With r2SCAN + SOC, we obtain for electrons in Ba2TaN3 (C2/c) a S at carrier concentration 1e+18 cm⁻³ and T = 600 K of -605 μV K⁻¹, a S at carrier concentration 1e+19 cm⁻³ and T = 600 K of -407 μV K⁻¹, a S at carrier concentration 1e+20 cm⁻³ and T = 600 K of -216 μV K⁻¹ and a S at carrier concentration 1e+21 cm⁻³ and T = 600 K of -81 μV K⁻¹.